Calculated properties

Compound & Symmetry & Theory & Result \\
\hline
BaCo2GeAs & I4mm & DFT-r2SCAN & plasma frequency 2.90 eV; rms Fermi velocity 3.64 ×10⁵ m/s; resistivity times mean free path 22.2 ×10⁻¹⁶ Ω m²; lowest plasma frequency 1.55 eV; highest plasma frequency 3.38 eV; resistivity times mean free path along best axis 16.4 ×10⁻¹⁶ Ω m² \\
TaNb$_2$C$_2$ & R$\bar{3}$m & DFT-r2SCAN & plasma frequency 5.05 eV; rms Fermi velocity 6.42 ×10⁵ m/s; resistivity times mean free path 12.8 ×10⁻¹⁶ Ω m²; lowest plasma frequency 4.52 eV; highest plasma frequency 5.98 eV; resistivity times mean free path along best axis 9.54 ×10⁻¹⁶ Ω m² \\
Ti3W2MoB4 & Amm2 & DFT-r2SCAN & plasma frequency 3.89 eV; rms Fermi velocity 4.56 ×10⁵ m/s; resistivity times mean free path 15.4 ×10⁻¹⁶ Ω m²; lowest plasma frequency 3.05 eV; highest plasma frequency 5.16 eV; resistivity times mean free path along best axis 9.00 ×10⁻¹⁶ Ω m² \\
La4Pd2Ga5 & P2/m & DFT-r2SCAN & plasma frequency 3.41 eV; rms Fermi velocity 4.04 ×10⁵ m/s; resistivity times mean free path 18.1 ×10⁻¹⁶ Ω m²; lowest plasma frequency 2.45 eV; highest plasma frequency 4.47 eV; resistivity times mean free path along best axis 11.2 ×10⁻¹⁶ Ω m² \\
MgZn$_{11}$Ga & C2/m & DFT-r2SCAN & plasma frequency 6.50 eV; rms Fermi velocity 10.0 ×10⁵ m/s; resistivity times mean free path 12.3 ×10⁻¹⁶ Ω m²; lowest plasma frequency 6.10 eV; highest plasma frequency 7.20 eV; resistivity times mean free path along best axis 10.8 ×10⁻¹⁶ Ω m² \\
La$_3$CS$_2$ & Fddd & DFT-r2SCAN & plasma frequency 3.16 eV; rms Fermi velocity 5.61 ×10⁵ m/s; resistivity times mean free path 28.8 ×10⁻¹⁶ Ω m²; lowest plasma frequency 2.86 eV; highest plasma frequency 3.36 eV; resistivity times mean free path along best axis 26.0 ×10⁻¹⁶ Ω m² \\
PuPt$_5$ & P6/mmm & DFT-r2SCAN & plasma frequency 4.44 eV; rms Fermi velocity 4.14 ×10⁵ m/s; lowest plasma frequency 3.56 eV; highest plasma frequency 5.82 eV \\
Ta$_4$VGe$_3$ & I4/mcm & DFT-r2SCAN & plasma frequency 2.11 eV; rms Fermi velocity 2.70 ×10⁵ m/s; resistivity times mean free path 35.5 ×10⁻¹⁶ Ω m²; lowest plasma frequency 1.95 eV; highest plasma frequency 2.40 eV; resistivity times mean free path along best axis 31.7 ×10⁻¹⁶ Ω m² \\
V4CoIr4 & I4/mmm & DFT-r2SCAN & plasma frequency 3.73 eV; rms Fermi velocity 3.10 ×10⁵ m/s; resistivity times mean free path 12.3 ×10⁻¹⁶ Ω m²; lowest plasma frequency 3.08 eV; highest plasma frequency 4.77 eV; resistivity times mean free path along best axis 7.75 ×10⁻¹⁶ Ω m² \\
CaIrP & Pmc2$_1$ & DFT-r2SCAN & plasma frequency 3.04 eV; rms Fermi velocity 3.83 ×10⁵ m/s; resistivity times mean free path 21.6 ×10⁻¹⁶ Ω m²; lowest plasma frequency 1.80 eV; highest plasma frequency 3.87 eV; resistivity times mean free path along best axis 14.9 ×10⁻¹⁶ Ω m² \\
YCI & C2/m & r2SCAN+rVV10 & plasma frequency 2.88 eV; rms Fermi velocity 4.82 ×10⁵ m/s; resistivity times mean free path 34.5 ×10⁻¹⁶ Ω m²; lowest plasma frequency 0.58 eV; highest plasma frequency 4.18 eV; resistivity times mean free path along best axis 18.0 ×10⁻¹⁶ Ω m² \\
Y6Mg23S & Fm-3m & DFT-r2SCAN & plasma frequency 2.33 eV; rms Fermi velocity 2.97 ×10⁵ m/s; resistivity times mean free path 30.9 ×10⁻¹⁶ Ω m² \\
Cu$_9$Au$_2$Zn & P4/mmm & DFT-r2SCAN & plasma frequency 7.92 eV; rms Fermi velocity 10.5 ×10⁵ m/s; resistivity times mean free path 8.47 ×10⁻¹⁶ Ω m²; lowest plasma frequency 7.85 eV; highest plasma frequency 8.05 eV; resistivity times mean free path along best axis 8.38 ×10⁻¹⁶ Ω m² \\
ScMgIr$_2$Ga$_2$ & P$\bar{3}$m1 & DFT-r2SCAN & plasma frequency 4.45 eV; rms Fermi velocity 7.31 ×10⁵ m/s; resistivity times mean free path 19.5 ×10⁻¹⁶ Ω m²; lowest plasma frequency 3.33 eV; highest plasma frequency 4.91 eV; resistivity times mean free path along best axis 16.3 ×10⁻¹⁶ Ω m² \\
YMg$_5$Ag$_2$ & Immm & DFT-r2SCAN & plasma frequency 5.31 eV; rms Fermi velocity 7.16 ×10⁵ m/s; resistivity times mean free path 13.2 ×10⁻¹⁶ Ω m²; lowest plasma frequency 5.11 eV; highest plasma frequency 5.66 eV; resistivity times mean free path along best axis 11.9 ×10⁻¹⁶ Ω m² \\
YPd$_3$ & P6$_3$/mmc & DFT-r2SCAN & plasma frequency 3.66 eV; rms Fermi velocity 5.61 ×10⁵ m/s; resistivity times mean free path 22.3 ×10⁻¹⁶ Ω m²; lowest plasma frequency 3.44 eV; highest plasma frequency 4.06 eV; resistivity times mean free path along best axis 17.2 ×10⁻¹⁶ Ω m² \\
NiPd2As2 & Ibam & DFT-r2SCAN & plasma frequency 4.52 eV; rms Fermi velocity 5.55 ×10⁵ m/s; resistivity times mean free path 14.6 ×10⁻¹⁶ Ω m²; lowest plasma frequency 3.64 eV; highest plasma frequency 5.39 eV; resistivity times mean free path along best axis 10.6 ×10⁻¹⁶ Ω m² \\
Ca$_8$InGa$_2$ & C2/m & DFT-r2SCAN & plasma frequency 1.70 eV; rms Fermi velocity 3.60 ×10⁵ m/s; resistivity times mean free path 64.2 ×10⁻¹⁶ Ω m²; lowest plasma frequency 1.10 eV; highest plasma frequency 2.21 eV; resistivity times mean free path along best axis 38.5 ×10⁻¹⁶ Ω m² \\
Mg3Pt2Sn & Pmc21 & DFT-r2SCAN & plasma frequency 4.73 eV; rms Fermi velocity 6.37 ×10⁵ m/s; resistivity times mean free path 15.6 ×10⁻¹⁶ Ω m²; lowest plasma frequency 3.92 eV; highest plasma frequency 5.57 eV; resistivity times mean free path along best axis 12.2 ×10⁻¹⁶ Ω m² \\
MgFe$_3$B$_2$ & P6$_4$22 & DFT-r2SCAN & plasma frequency 1.83 eV; rms Fermi velocity 1.87 ×10⁵ m/s; resistivity times mean free path 31.1 ×10⁻¹⁶ Ω m²; lowest plasma frequency 1.82 eV; highest plasma frequency 1.85 eV; resistivity times mean free path along best axis 29.9 ×10⁻¹⁶ Ω m² \\
Ca8Pd2In & C2/m & DFT-r2SCAN & plasma frequency 2.50 eV; rms Fermi velocity 3.68 ×10⁵ m/s; resistivity times mean free path 30.7 ×10⁻¹⁶ Ω m²; lowest plasma frequency 2.35 eV; highest plasma frequency 2.73 eV; resistivity times mean free path along best axis 26.6 ×10⁻¹⁶ Ω m² \\
HoCr2Si2 & I4/mmm & DFT-r2SCAN & plasma frequency 3.09 eV; rms Fermi velocity 3.70 ×10⁵ m/s; resistivity times mean free path 20.9 ×10⁻¹⁶ Ω m²; lowest plasma frequency 2.65 eV; highest plasma frequency 3.29 eV; resistivity times mean free path along best axis 19.0 ×10⁻¹⁶ Ω m² \\
Mg$_2$NiGa$_6$ & C2/m & DFT-r2SCAN & plasma frequency 6.41 eV; rms Fermi velocity 8.96 ×10⁵ m/s; resistivity times mean free path 11.2 ×10⁻¹⁶ Ω m²; lowest plasma frequency 5.58 eV; highest plasma frequency 6.99 eV; resistivity times mean free path along best axis 9.80 ×10⁻¹⁶ Ω m² \\
Ca2Pt7AlP3 & I-4m2 & DFT-r2SCAN & plasma frequency 2.45 eV; rms Fermi velocity 3.52 ×10⁵ m/s; resistivity times mean free path 30.9 ×10⁻¹⁶ Ω m²; lowest plasma frequency 0.94 eV; highest plasma frequency 2.92 eV; resistivity times mean free path along best axis 21.8 ×10⁻¹⁶ Ω m² \\
Sc$_2$AuZn$_2$ & Cm & DFT-r2SCAN & plasma frequency 2.51 eV; rms Fermi velocity 2.66 ×10⁵ m/s; resistivity times mean free path 22.7 ×10⁻¹⁶ Ω m²; lowest plasma frequency 2.04 eV; highest plasma frequency 2.89 eV; resistivity times mean free path along best axis 17.6 ×10⁻¹⁶ Ω m² \\
Ta$_4$V$_2$Ge$_3$C$_3$ & C2/c & DFT-r2SCAN & plasma frequency 3.55 eV; rms Fermi velocity 4.19 ×10⁵ m/s; resistivity times mean free path 18.3 ×10⁻¹⁶ Ω m²; lowest plasma frequency 3.41 eV; highest plasma frequency 3.69 eV; resistivity times mean free path along best axis 17.2 ×10⁻¹⁶ Ω m² \\
Sc$_2$VRu$_3$ & Cmmm & DFT-r2SCAN & plasma frequency 4.87 eV; rms Fermi velocity 6.77 ×10⁵ m/s; resistivity times mean free path 14.8 ×10⁻¹⁶ Ω m²; lowest plasma frequency 4.63 eV; highest plasma frequency 5.12 eV; resistivity times mean free path along best axis 13.3 ×10⁻¹⁶ Ω m² \\
Pr$_3$InO & Pm$\bar{3}$m & DFT-r2SCAN & plasma frequency 3.88 eV; rms Fermi velocity 5.67 ×10⁵ m/s; resistivity times mean free path 18.6 ×10⁻¹⁶ Ω m² \\
La$_2$YPd$_4$Sn$_3$ & P$\bar{4}$m2 & DFT-r2SCAN & plasma frequency 3.07 eV; rms Fermi velocity 3.19 ×10⁵ m/s; resistivity times mean free path 20.3 ×10⁻¹⁶ Ω m²; lowest plasma frequency 1.96 eV; highest plasma frequency 3.50 eV; resistivity times mean free path along best axis 15.8 ×10⁻¹⁶ Ω m² \\
La2Sc3Pt4 & P21/c & DFT-r2SCAN & plasma frequency 2.03 eV; rms Fermi velocity 2.07 ×10⁵ m/s; resistivity times mean free path 26.9 ×10⁻¹⁶ Ω m²; lowest plasma frequency 1.55 eV; highest plasma frequency 2.65 eV; resistivity times mean free path along best axis 16.5 ×10⁻¹⁶ Ω m² \\
LaRuAsF & P4/nmm & DFT-r2SCAN & plasma frequency 2.34 eV; rms Fermi velocity 2.45 ×10⁵ m/s; resistivity times mean free path 24.6 ×10⁻¹⁶ Ω m²; lowest plasma frequency 1.19 eV; highest plasma frequency 2.74 eV; resistivity times mean free path along best axis 18.7 ×10⁻¹⁶ Ω m² \\
Zr$_6$FeAl$_2$H$_{10}$ & P$\bar{6}$2c & DFT-r2SCAN & plasma frequency 1.34 eV; rms Fermi velocity 1.61 ×10⁵ m/s; resistivity times mean free path 48.2 ×10⁻¹⁶ Ω m²; lowest plasma frequency 1.18 eV; highest plasma frequency 1.62 eV; resistivity times mean free path along best axis 32.7 ×10⁻¹⁶ Ω m² \\